According to r²SCAN, SmOsGe [I4/mmm] has a unit cell volume (Z = 4) of 248.5 Å³.
At the r²SCAN level, monoclinic Mg4Pt2AgPd5 [#12] shows a unit cell volume (24 atoms) of 375.9 Å³.
According to r²SCAN+D3(BJ)-ATM, monoclinic Ba2ZnO2Cl2 [#12] has a unit cell volume (Z = 2) of 321.3 Å³.
At the PET-OMat-S (machine-learned potential) level, Sc2RuNi [P4/mmm] shows a unit cell volume (4 atoms) of 64.88 Å³.
At the r²SCAN level, monoclinic Zn3Mo2O9 [#11] shows a unit cell volume of 409.6 Å³, a number of formula units Z of 2 and a volume per atom of 14.63 Å³.
At the r²SCAN level, Fe6AlGaGe4 [Immm] shows a unit cell volume of 349.9 Å³ and a number of atoms in the cell of 24.
According to MACE-MPA-0 (machine-learned potential), orthorhombic WAu5 [#65] has a unit cell volume of 212.1 Å³ and a number of formula units Z of 2.
At the SevenNet-0 (machine-learned potential) level, rhombohedral PbGe4Se3Te2 [#160] shows a unit cell volume (hexagonal axes, Z = 3) of 820.3 Å³.
At the r²SCAN level, rhombohedral Fe3AlGe [#166] shows a unit cell volume (hexagonal axes, 30 atoms) of 410.7 Å³.
According to HSE, orthorhombic RbAlS2 [#40] has a unit cell volume of 518.6 Å³ and a number of atoms in the cell of 16.
According to r²SCAN+rVV10, monoclinic CoSn17Se35Br [#8] has a unit cell volume (108 atoms) of 2818 Å³.
According to AM05, antiperovskite Sc3InN has a unit cell volume of 87.07 Å³ and a number of formula units Z of 1.